Calculated properties

Within r²SCAN with HSE06 band edges, an Ir-site vacancy in IrO9V3 (C2/c, No. 15) (in the growth environment that most promotes this defect) (remark: further charges may be stable) is found to have a defect formation energy at mid-gap of 2.90 eV. Within r²SCAN, SrYMnS4 (P-1) is found to have a modulus of rigidity (G) of 26.7 GPa, a Young's modulus E of 66.4 GPa, a Poisson's ratio ν of 0.24, a density of 3.65 g/cc, a hydrostatic bulk modulus of 41.4 GPa and a universal anisotropy factor A_U of 0.71. Within r²SCAN+rVV10, Ba3Bi2F (Cmcm, No. 63) is found to have a Bader volume averaged over Ba sites of 29.5 Å3, a Bader volume averaged over Bi sites of 54.4 Å3 and a Bader volume averaged over F sites of 16.4 Å3. La2Ni3Sn5 (Ibam, No. 72) was studied in r²SCAN, where its average net Bader charge per La atom equals 1.45 e, its average net Bader charge per Ni atom equals -0.57 e and its average net Bader charge per Sn atom equals -0.24 e. Bi2ScInO6 (R3) was studied in r²SCAN (remark: signs depend on the cell's orientation), where its piezoelectric modulus d11 equals -2.9 pC/N, its piezoelectric modulus d14 equals -16.3 pC/N, its piezoelectric modulus d15 equals 127 pC/N, its piezoelectric modulus d22 equals 54.2 pC/N, its piezoelectric modulus d31 equals 9.1 pC/N and its piezoelectric modulus d33 equals 15.2 pC/N. Within r²SCAN, BaCuF7In (C2/c, No. 15) is found to have a hydrostatic pressure coefficient of the energy gap of -49.4 meV/GPa, a computed band-gap deformation potential dE_g/d ln V of 2.20 eV, a computed logarithmic volume derivative of the minimum direct bandgap of 2.21 eV, a volume dependence of the magnetic moment, ∂ln m/∂ln V of 0.15 and a hydrostatic bulk modulus of 44.6 GPa. Within r²SCAN+rVV10, C17H14O5S (P-1, No. 2) is found to have an electron effective mass m_e* at 2° to [1−10] of 1.8 m₀ and an electron effective mass m_e* at 3° to [110] of 4.8 m₀. Within r²SCAN, for the best-conducting or the mean polarisation, C6F2Rb3 (P-3m1, No. 164) is found to have a lowest plasmon energy for the most conductive or the average polarisation of 2.33 eV. V2PdPt (P4/mmm) was studied in r²SCAN, where its reflectance trough wavelength equals 680 nm and its reflectivity at the dip equals 57 %. Within r²SCAN, B4InO7 (Pmn21, No. 31) is found to have a modulus of rigidity (G) of 118 GPa, a Young's modulus E of 278 GPa, a Poisson's ratio ν of 0.18, a density of 4.44 g/cc, a hydrostatic bulk modulus of 143 GPa and a universal anisotropy factor A_U of 0.16. Within r²SCAN, V2FeAl (I4/mmm) is found to have a cell volume per atom of 13.2 Å³ per atom. BaSrO2 (R-3m) was studied in r²SCAN, where its Ba-projected ⟨ω_ph⟩ equals 100 cm-1, its Sr-projected ⟨ω_ph⟩ equals 133 cm-1 and its O-projected ⟨ω_ph⟩ equals 262 cm-1. Within PET-OMat-S (machine-learned potential), FeGeIrMo (F-43m, No. 216) (remark: not the ground state) is found to have a longitudinal wave speed c_L in a polycrystal of 4.814 km/s, a polycrystalline transverse sound velocity of 2.383 km/s and a Debye temperature (elastic) of 330.1 K. Within PBEsol, FeAlGe (P4/nmm) (+2.25% shear strain between [110] and [001]) is found to have a DOS within ~0.2 eV of E_F of 0.640 states/eV per atom, a strain-induced change in total energy of 1.337 meV/atom and a shear stress of 1.372 GPa. Within r²SCAN with HSE06 band edges, P on As's site in CaGa2As2 (P63/mmc) (in the growth that favours it most) is found to have an E_f(q = 0, E_F = E_VBM) of 0.04 eV, an E_f(q = -1, E_F = E_VBM) of 0.94 eV and an E_f(q = -2, E_F = E_VBM) of 1.95 eV. Within r²SCAN+U, CrO6SbTi (P42nm, No. 102) (temp. 600 K) is found to have a κ_lat (a axis) of 9.3 W/m·K, a κ_ph ∥ b of 9.3 W/m·K and a κ_L along c of 10 W/m·K.